r2SCAN+rVV10 run on C14H12ClCuN2O4 in C2/c, No. 15 finished: Vzz(N) = -6.63 ×10²¹ V/m², N-site field-gradient asymmetry parameter = 0.29, N quadrupolar coupling magnitude = 3.28 MHz, highest N NQR frequency = 2.70 MHz, Vzz(Cu) = 17.6 ×10²¹ V/m², Cu-site field-gradient asymmetry parameter = 0.14
r2SCAN+rVV10 run on CsAg2NbBr8 in P-1 finished: Vzz(Cs) = -6.99 ×10²¹ V/m², Cs-site field-gradient asymmetry parameter = 0.53, Cs quadrupolar coupling magnitude = 0.579 MHz, highest Cs NQR frequency = 0.121 MHz, Vzz(Ag) = -6.19 ×10²¹ V/m², Ag-site field-gradient asymmetry parameter = 0.92
r²SCAN run on Rh5Pt6Zn in Immm, No. 71 finished: Vzz(Zn) = 0.26 ×10²¹ V/m², Zn-site field-gradient asymmetry parameter = 0.19, Zn quadrupolar coupling magnitude = 0.769 MHz, highest Zn NQR frequency = 0.229 MHz
r2SCAN+U run on K2CoF4 in C2/m finished: Vzz(K) = -0.92 ×10²¹ V/m², K-site field-gradient asymmetry parameter = 0.04, K quadrupolar coupling magnitude = 1.34 MHz, highest K NQR frequency = 0.668 MHz, Vzz(Co) = 9.75 ×10²¹ V/m², Co-site field-gradient asymmetry parameter = 0.40
r²SCAN run on Y2HfRh3 in P-3m1, No. 164 finished: Vzz(Y) = -0.17 ×10²¹ V/m², Y-site field-gradient asymmetry parameter = 0.00, Vzz(Hf) = 3.74 ×10²¹ V/m², Hf-site field-gradient asymmetry parameter = 0.00, Hf quadrupolar coupling magnitude = 305 MHz, highest Hf NQR frequency = 65.4 MHz
r2SCAN+rVV10 run on AgICl in C2/m, No. 12 finished: Vzz(Ag) = 1.84 ×10²¹ V/m², Ag-site field-gradient asymmetry parameter = 0.46, Vzz(I) = -63.5 ×10²¹ V/m², I-site field-gradient asymmetry parameter = 0.88, I quadrupolar coupling magnitude = 1057 MHz, highest I NQR frequency = 285 MHz
r²SCAN run on Ac4O2Se3F2 in P-3m1, No. 164 finished: Vzz(O) = -1.83 ×10²¹ V/m², O-site field-gradient asymmetry parameter = 0.00, O quadrupolar coupling magnitude = 1.14 MHz, highest O NQR frequency = 0.341 MHz, Vzz(F) = -4.01 ×10²¹ V/m², F-site field-gradient asymmetry parameter = 0.00
r²SCAN run on SrAg2GaS4 in I-42m, No. 121 finished: Vzz(Ga) = 0.71 ×10²¹ V/m², Ga-site field-gradient asymmetry parameter = 0.00, Ga quadrupolar coupling magnitude = 2.92 MHz, highest Ga NQR frequency = 1.46 MHz, Vzz(S) = -10.5 ×10²¹ V/m², S-site field-gradient asymmetry parameter = 0.18
r²SCAN run on ScPd8Sb2 in Immm, No. 71 finished: Vzz(Sc) = 0.12 ×10²¹ V/m², Sc-site field-gradient asymmetry parameter = 0.15, Sc quadrupolar coupling magnitude = 0.663 MHz, highest Sc NQR frequency = 0.142 MHz, Vzz(Sb) = 4.15 ×10²¹ V/m², Sb-site field-gradient asymmetry parameter = 0.68
r2SCAN+rVV10 run on RbTlS2 in I4/mcm, No. 140 finished: Vzz(S) = -13.7 ×10²¹ V/m², S-site field-gradient asymmetry parameter = 0.46, S quadrupolar coupling magnitude = 23.0 MHz, highest S NQR frequency = 11.9 MHz
r2SCAN+rVV10 run on Ba4TeSeS2 in P2/m, No. 10 finished: Vzz(Te) = 2.01 ×10²¹ V/m², Te-site field-gradient asymmetry parameter = 0.43, Vzz(Se) = 1.87 ×10²¹ V/m², Se-site field-gradient asymmetry parameter = 0.37
r²SCAN run on BaSrZrO4 in I4mm, No. 107 finished: Vzz(Ba) = -9.89 ×10²¹ V/m², Ba-site field-gradient asymmetry parameter = 0.00, Ba quadrupolar coupling magnitude = 56.5 MHz, highest Ba NQR frequency = 28.2 MHz, Vzz(Sr) = -5.40 ×10²¹ V/m², Sr-site field-gradient asymmetry parameter = 0.00
r2SCAN+rVV10 run on BaAl4Te7 in Pc, No. 7 finished: Vzz(Ba) = -4.31 ×10²¹ V/m², Ba-site field-gradient asymmetry parameter = 0.68, Ba quadrupolar coupling magnitude = 24.6 MHz, highest Ba NQR frequency = 13.2 MHz
r²SCAN run on LaVO4 in P4/nbm, No. 125 finished: Vzz(La) = 12.5 ×10²¹ V/m², La-site field-gradient asymmetry parameter = 0.00, La quadrupolar coupling magnitude = 62.1 MHz, highest La NQR frequency = 13.3 MHz, Vzz(V) = -6.16 ×10²¹ V/m², V-site field-gradient asymmetry parameter = 0.00
r2SCAN+U run on CrVF5 in C2/c, No. 15 finished: Vzz(Cr) = 7.98 ×10²¹ V/m², Cr-site field-gradient asymmetry parameter = 0.36, Cr quadrupolar coupling magnitude = 28.9 MHz, highest Cr NQR frequency = 14.8 MHz, Vzz(V) = -7.04 ×10²¹ V/m², V-site field-gradient asymmetry parameter = 0.22
r²SCAN run on Sr2Ca7 in P-31m, No. 162 finished: Vzz(Sr) = -0.99 ×10²¹ V/m², Sr-site field-gradient asymmetry parameter = 0.00, Sr quadrupolar coupling magnitude = 7.32 MHz, highest Sr NQR frequency = 1.22 MHz
r²SCAN run on Li2B2Se5 in C2/c finished: Vzz(Li) = 0.071 ×10²¹ V/m², Li-site field-gradient asymmetry parameter = 0.11, Li quadrupolar coupling magnitude = 0.069 MHz, highest Li NQR frequency = 0.034 MHz, Vzz(B) = 0.22 ×10²¹ V/m², B-site field-gradient asymmetry parameter = 0.68
r²SCAN run on Cu6Au5Si in Immm, No. 71 finished: Vzz(Si) = -0.71 ×10²¹ V/m², Si-site field-gradient asymmetry parameter = 0.46
r²SCAN run on ScAg4 in I4/m, No. 87 finished: Vzz(Sc) = -1.34 ×10²¹ V/m², Sc-site field-gradient asymmetry parameter = 0.00, Sc quadrupolar coupling magnitude = 7.12 MHz, highest Sc NQR frequency = 1.53 MHz, Vzz(Ag) = -4.28 ×10²¹ V/m², Ag-site field-gradient asymmetry parameter = 0.43
r²SCAN run on Sc2CoGa2 in C2/m, No. 12 finished: Vzz(Co) = -2.49 ×10²¹ V/m², Co-site field-gradient asymmetry parameter = 0.17, Co quadrupolar coupling magnitude = 25.3 MHz, highest Co NQR frequency = 5.41 MHz
r²SCAN run on Rh3ZnAl2 in P4/mmm, No. 123 finished: Vzz(Zn) = 0.18 ×10²¹ V/m², Zn-site field-gradient asymmetry parameter = 0.00, Zn quadrupolar coupling magnitude = 0.519 MHz, highest Zn NQR frequency = 0.156 MHz, Vzz(Al) = 0.01 ×10²¹ V/m²
r2SCAN+rVV10 run on CsBa2YBr8 in P2/m, No. 10 finished: Vzz(Cs) = -3.89 ×10²¹ V/m², Cs-site field-gradient asymmetry parameter = 0.90, Cs quadrupolar coupling magnitude = 0.323 MHz, highest Cs NQR frequency = 0.063 MHz, Vzz(Ba) = -7.03 ×10²¹ V/m², Ba-site field-gradient asymmetry parameter = 0.42
r²SCAN run on La2NiPdZn4 in Amm2, No. 38 finished: Vzz(Ni) = 8.80 ×10²¹ V/m², Ni-site field-gradient asymmetry parameter = 0.06, Ni quadrupolar coupling magnitude = 34.5 MHz, highest Ni NQR frequency = 17.3 MHz, Vzz(Pd) = 18.9 ×10²¹ V/m², Pd-site field-gradient asymmetry parameter = 0.27
r²SCAN run on PbPt2O4 in P-1, No. 2 finished: Vzz(Pb) = 13.1 ×10²¹ V/m², Pb-site field-gradient asymmetry parameter = 0.83
r²SCAN run on YPd5As in P4/mmm, No. 123 finished: Vzz(Y) = -0.03 ×10²¹ V/m², Vzz(As) = 3.78 ×10²¹ V/m², As-site field-gradient asymmetry parameter = 0.00, As quadrupolar coupling magnitude = 28.4 MHz, highest As NQR frequency = 14.2 MHz
r²SCAN run on Mn3Fe3Ge2 in P-6m2, No. 187 finished: Vzz(Mn) = 3.80 ×10²¹ V/m², Mn-site field-gradient asymmetry parameter = 0.33, Mn quadrupolar coupling magnitude = 30.3 MHz, highest Mn NQR frequency = 8.91 MHz, Vzz(Fe) = -3.67 ×10²¹ V/m², Fe-site field-gradient asymmetry parameter = 0.18
r²SCAN run on Y4NiPd3 in Pmm2, No. 25 finished: Vzz(Ni) = -3.29 ×10²¹ V/m², Ni-site field-gradient asymmetry parameter = 0.31, Ni quadrupolar coupling magnitude = 12.9 MHz, highest Ni NQR frequency = 6.54 MHz
r²SCAN run on La3Pd4Cu2 in C2/m finished: Vzz(Cu) = 6.42 ×10²¹ V/m², Cu-site field-gradient asymmetry parameter = 0.01, Cu quadrupolar coupling magnitude = 34.2 MHz, highest Cu NQR frequency = 17.1 MHz
r2SCAN+rVV10 run on K2AsBr5 in I4mm finished: Vzz(K) = 0.28 ×10²¹ V/m², K-site field-gradient asymmetry parameter = 0.47, K quadrupolar coupling magnitude = 0.405 MHz, highest K NQR frequency = 0.210 MHz, Vzz(As) = -8.97 ×10²¹ V/m², As-site field-gradient asymmetry parameter = 0.00
r²SCAN run on MnRh4CuIn2 in P4/mmm, No. 123 finished: Vzz(Mn) = 0.10 ×10²¹ V/m², Mn-site field-gradient asymmetry parameter = 0.47, Mn quadrupolar coupling magnitude = 0.794 MHz, highest Mn NQR frequency = 0.229 MHz, Vzz(Rh) = -1.32 ×10²¹ V/m², Rh-site field-gradient asymmetry parameter = 0.75
r²SCAN run on LaY3In2 in Pmc2_1, No. 26 finished: Vzz(La) = 9.32 ×10²¹ V/m², La-site field-gradient asymmetry parameter = 0.09, La quadrupolar coupling magnitude = 46.4 MHz, highest La NQR frequency = 9.94 MHz
r2SCAN+rVV10 run on La4As3Te in Pmmm, No. 47 finished: Vzz(Te) = -4.47 ×10²¹ V/m², Te-site field-gradient asymmetry parameter = 0.12